When orthorhombic K2ZnSe2 [Ibam, #72] is calculated with MACE-MPA-0+D3(BJ) (machine-learned potential), the unit cell volume is 571.2 Å³ and the number of formula units Z is 4.
When trigonal LaAuAs [P3m1, #156] is calculated with PBEsol, the unit cell volume (3 atoms) is 69.20 Å³.
When Ba2PbZrO6 [P4/mmm] is calculated with r2SCAN, the cell volume (Z = 1) is 153.0 Å³.
When monoclinic Si4C3Sn [Cm, #8] is calculated with PBE, the cell volume is 228.7 Å³, the number of atoms in the cell is 16 and the volume per atom is 14.30 Å³.